{"compound": "Al0.0625Ga0.9375As0.4375Sb0.5625/In0.5625Al0.1875Ga0.25As on InP(001)", "method": "HSE06 with spin–orbit coupling", "conduction band offset Ec(second layer) − Ec(first layer) [eV]": -0.402, "valence band offset Ev(first layer) − Ev(second layer) [eV]": 0.507, "computed energy gap of the first layer [eV]": 0.777, "computed energy gap of the second layer [eV]": 0.882}
{"compound": "β-K₂Te₂", "method": "HSE06 with spin–orbit coupling", "intrinsic Seebeck coefficient along the a axis at 600 K [μV K⁻¹]": -190, "intrinsic Seebeck coefficient along the a axis at 900 K [μV K⁻¹]": -198}
{"compound": "NaBi(CO₃)₂", "space_group": "Pmc2₁, no. 26", "method": "r²SCAN", "computed smallest direct gap including spin–orbit coupling (SOC) [eV]": 3.60}
{"compound": "CoFeS2", "space_group": "Aem2", "method": "r2SCAN+rVV10", "cell volume per atom [A^3/atom]": 17.7}
{"compound": "melt-quenched amorphous SrTiO₃", "system": "S_O defect", "method": "HSE", "remark": "this method failed its lab check; a learned potential made the glass", "standard deviation of the (+2/+1) charge transition level above the VBM across sites [eV]": 0.32, "standard deviation of the (+1/0) charge transition level above the VBM across sites [eV]": 0.28, "standard deviation of the (0/-1) charge transition level above the VBM across sites [eV]": 0.14, "standard deviation of the (+2/0) charge transition level above the VBM across sites [eV]": 0.29}
{"compound": "La2CoNiSi4", "space_group": "Amm2", "method": "r²SCAN", "Ni quadrupolar coupling constant CQ (absolute value) [MHz]": 6.23, "highest nuclear quadrupole resonance frequency of nickel [MHz]": 3.40}
{"compound": "LaHS₂", "space_group": "P2₁/m, no. 11", "method": "GGA-PBEsol", "computed energy gap [eV]": 2.25}
{"compound": "Cs2CeCl6", "space_group": "P-3m1", "method": "r2SCAN+rVV10", "remark": "without LO-TO splitting", "highest Γ-point phonon frequency [cm⁻¹]": 291}
{"compound": "ZrSnO4", "space_group": "Cmmm", "method": "r2SCAN+rVV10", "density ρ [g/cm3]": 6.09, "energy relative to the most stable decomposition products [meV/atom]": 47, "cohesion energy [eV/atom]": 6.27}
{"compound": "CsNaSnF₆", "space_group": "Pbcn, no. 60", "method": "HSE", "computed energy gap [eV]": 7.84}
{"compound": "cubic CuI(100) covered by TaN(11-20) (P-62m)", "method": "r2SCAN+rVV10 with HSE06 band edges", "remark": "this method failed a lab check: a barrier's change between two metals on one substrate", "Schottky barrier Φn [eV]": 1.96, "Schottky barrier Φp [eV]": 0.591}
{"compound": "ZrRhPdAg", "space_group": "Pmmm, no. 47", "method": "PET-MAD-S 1.6 (machine-learned potential)", "wavenumber of the lowest-lying optical phonon at the Brillouin zone centre (negative if imaginary) [cm⁻¹]": 108.1}